crystal  space group  theory  remark  magnetic moment [μB per atom]
Ca2HgSb2  Cmc21  r2SCAN+rVV10  -  0.00
ScSiZr  P-62m  DFT-r2SCAN  -  0.00
Co2NiRu5  I4/mmm  optB86b-vdW  -  0.20
O5PbSn2  Pbam  DFT-r2SCAN  -  0.00
antiperovskite Mn3PtN  Pm-3m  DFT-r2SCAN  -  0.00
AsNd3Se3  P2_13  r2SCAN+rVV10  4f moments left out  0.00
Co3Ir  Pm-3m  r2SCAN+SOC  -  1.71
Co14FeNi  Amm2  DFT-r2SCAN  -  1.79